First-principles data

| crystal | space group | case | method | remark | result |
|---|---|---|---|---|---|
| Li8Se3O | Pm-3m | - | GGA-PBEsol | doubtful | hole conductivity effective mass (directional harmonic mean) 0.848 m₀ |
| Zn3SeTe2 | P3m1 | +1% biaxial strain in the (0001) plane | r2SCAN meta-GGA | - | hole conductivity effective mass (directional harmonic mean) 0.299 m₀; energy difference ΔE with respect to the unstrained lattice 1.675 meV per atom; average of the two in-plane principal stresses (tension taken as positive) 1.070 GPa |